Simulation summary

compound  space group  case  observed  method  result
orthorhombic osmium diselenide  #58  -  OsSe2 (Pa-3): formation enthalpy = -120.1 kJ/mol (298.15 K)  GGA-PBEsol  formation enthalpy -0.23 eV/atom
LuAl3Se6  P622  -  -  r²SCAN+rVV10  formation enthalpy -1.21 eV/atom
YPtP  P-6m2  -  -  r²SCAN, for the best-conducting or the mean polarisation  lowest plasmon energy for the most conductive or the average polarisation 17.49 eV
tetragonal NbTiHf2Ge2  #131  -  -  isotropic Eliashberg theory in PBEsol  superconducting transition temperature from isotropic Eliashberg theory 0.8 K
tetragonal TiSi2C3  #119  +0.5% biaxial strain in the (001) plane  -  HSE06  calculated lowest direct bandgap 1.708 eV
rhombohedral LiNaF2  #166  -  -  r²SCAN  mass per unit volume 2.82 g/cm3; energy above the convex hull of competing phases 40 meV per atom; energy of cohesion 4.12 eV/atom
orthorhombic manganese(II) oxide  #31  -  MnO (Fm-3m): ordered moment = 5 μB (for Mn, neutron diffraction)  r²SCAN  max. atomic moment 3.86 μB; saturation magnetisation μ_0M_s 0.00 T; energy of the lowest non-ferromagnetic order relative to the ferromagnetic state -239 meV per magnetic atom
monoclinic HfMgYLaO6  #4  -  -  r²SCAN  magnetic moment 0.00 Bohr magnetons per atom